rhombohedral PbB$_2$GeO$_6$ [No. 148]
functional: GGA-PBEsol
unit cell volume (hexagonal axes, Z = 3): 331.0 Å³

triclinic Nb$_2$Sn$_2$O$_7$ [No. 2]
functional: r2SCAN+rVV10
volume of the unit cell: 311.7 Å³
number of formula units Z: 2

monoclinic WCuLi$_4$O$_6$ [No. 5]
functional: r2SCAN+U
unit cell volume (Z = 2): 217.0 Å³

tetragonal GaInAu$_2$Te$_4$ [No. 121]
functional: WC
cell volume (16 atoms): 497.5 Å³

ZrSi2-type HfGe$_2$
functional: r²SCAN
cell volume V: 213.5 Å³
number of atoms in the cell: 12

rhombohedral Cr$_7$W$_6$ [No. 166]
functional: GGA-PBE
conventional cell volume (hexagonal axes, 39 atoms): 536.2 Å³

tetragonal BiRbF$_4$ [No. 123]
functional: r²SCAN
unit-cell volume: 104.9 Å³
number of formula units Z: 1

tetragonal RbCsCl$_2$ [No. 123]
functional: GGA-PBEsol
cell volume: 126.4 Å³
number of formula units Z: 1
volume per atom: 31.60 Å³

MnRh [Pm-3m]
functional: r²SCAN
cell volume (Z = 1): 27.64 Å³
volume per atom: 13.82 Å³

monoclinic SnWTe$_4$ [No. 8]
functional: r2SCAN+rVV10
unit cell volume (12 atoms): 329.1 Å³

Sn2GeSi7 [R3m]
functional: r²SCAN
unit cell volume (hexagonal axes): 691.0 Å³
number of formula units Z: 3

hexagonal In$_2$MgP$_2$ [No. 194]
functional: r²SCAN
volume of the unit cell (Z = 2): 227.7 Å³
volume per atom: 22.77 Å³

hexagonal AuNb$_2$C [No. 194]
functional: r2SCAN+rVV10
conventional cell volume (8 atoms): 118.7 Å³

trigonal VHf$_4$TaC$_3$ [No. 156]
functional: PET-OMat-S (machine-learned potential)
cell volume (9 atoms): 135.4 Å³

orthorhombic Hf$_4$CS [No. 62]
functional: r²SCAN
cell volume (24 atoms): 427.9 Å³

orthorhombic ZnSeO$_3$·H$_2$O [No. 40]
functional: r2SCAN+D4
unit cell volume: 351.0 Å³
number of atoms in the cell: 32
volume per atom: 10.97 Å³

trigonal LiSbO$_2$ [No. 156]
functional: LDA
volume of the conventional unit cell: 57.64 Å³
number of formula units Z: 1
volume per atom: 14.41 Å³

orthorhombic AlZn$_5$Y$_6$ [No. 65]
functional: GGA-PBEsol
cell volume (24 atoms): 528.3 Å³

monoclinic ZrInTbS$_5$ [No. 14]
functional: r²SCAN
unit cell volume: 712.6 Å³
number of formula units Z: 4
volume per atom: 22.27 Å³

triclinic FeRbP$_3$O$_9$ [No. 1]
functional: r2SCAN+U
unit-cell volume (14 atoms): 223.7 Å³
volume per atom: 15.98 Å³

quadruple perovskite Cr$_4$Mn$_3$LaO$_{12}$
functional: r2SCAN+U
cell volume V: 406.8 Å³
number of formula units Z: 2
volume per atom: 10.17 Å³

monoclinic Hg$_5$SnSeTe$_5$ [No. 6]
functional: PET-OMat-S (machine-learned potential)
cell volume V: 374.6 Å³
number of atoms in the cell: 12

hexagonal SbNbC$_2$ [No. 186]
functional: PBE+D3(BJ)
cell volume V (Z = 2): 140.0 Å³
volume per atom: 17.50 Å³

Y2Pt [Pnma]
functional: r²SCAN
cell volume: 302.3 Å³
number of formula units Z: 4

orthorhombic MoZrTe$_4$ [No. 31]
functional: PBE+D3(BJ)
conventional cell volume (Z = 2): 310.8 Å³

rhombohedral Al$_3$Cu$_3$Ru [No. 160]
functional: MACE-MPA-0 (machine-learned potential)
unit cell volume (hexagonal axes, Z = 3): 290.0 Å³

orthorhombic Zn$_4$MgSeTe$_4$ [No. 44]
functional: GGA-PBEsol
unit cell volume: 554.7 Å³
number of formula units Z: 2
volume per atom: 27.74 Å³

Ca2Ag3Au3Ga4 [Imm2]
functional: vdW-DF3-opt2
unit-cell volume (24 atoms): 468.2 Å³

manganite (HMnO$_2$)
functional: r²SCAN
remark: not the ground state
unit cell volume: 134.9 Å³
number of atoms in the cell: 16

Zn4Al4Mo3O16 [P63mc]
functional: r2SCANh
unit cell volume: 544.9 Å³
number of formula units Z: 2

rhombohedral SnTe [No. 166]
functional: rVV10
unit-cell volume (hexagonal axes, Z = 6): 421.0 Å³

orthorhombic YLi$_2$F$_5$ [No. 59]
functional: LDA
unit cell volume: 180.0 Å³
number of formula units Z: 2